[r²SCAN] monoclinic Sr3PtAu (space group P2_1/c): nearest-neighbour Pt–Pt distance = 2.82 Å, nearest-neighbour Au–Au distance = 3.04 Å, NN Sr–Pt separation = 3.04 Å
[PBE+D3] ZnAl2O4 spinel (space group Fd-3m): E_form = -2.66 eV atom⁻¹ [experiment: formation enthalpy = -493.6 kcal/mol (gahnite, 298 K)]
[r2SCAN+rVV10] orthorhombic KTl2NbO4 (space group Pmn2_1): hole mass along the a-axis = 1.2 m0, c-axis hole effective mass = 2.5 m0
[PBEsol+DMFT] ZrTiMoCo (space group P4mm): largest long-lived d-shell local moment in the paramagnetic state = 0.284 μ_B, highest instantaneous on-site magnetic moment of the d electrons = 1.757 μ_B, quasiparticle mass enhancement 1/Z = 1.302